Simulation summary

Formula; Space group; Case; Method; Result
Sr3Ca3RhPd2; Pnma; -; DFT (r2SCAN); ΔEf -0.42 eV atom⁻¹
NiAs-type titanium arsenide; -; at 4 GPa; DFT (PBEsol); average volume per atom 16.6 A^3/atom
HgZnTeS (01-15); R3m; -; r²SCAN+rVV10; E_surf 0.47 J/m²
MgSiN2 (magnesium silicon nitride); Cm; -; DFT (PBEsol); average volume per atom 10.7 A^3/atom